With Stillinger-Weber (force field), we obtain for ordered HgS0.5Se0.5 (space group P1) a unit-cell volume of 212.6 Å³ and a number of atoms in the cell of 8.
Calculations on CaCo2SiPb (space group I4mm) with PBEsol yield a unit-cell volume of 174.8 Å³, a number of atoms in the cell of 10 and a volume per atom of 17.48 Å³.
Calculations on BaAg2SiS3Se (space group P1) with PBEsol yield a unit-cell volume (Z = 1) of 184.8 Å³ and a volume per atom of 23.11 Å³.
With r2SCAN, we obtain for Mo4Co4Si7 (space group I4/mmm) a unit-cell volume (Z = 4) of 734.4 Å³ and a volume per atom of 12.24 Å³.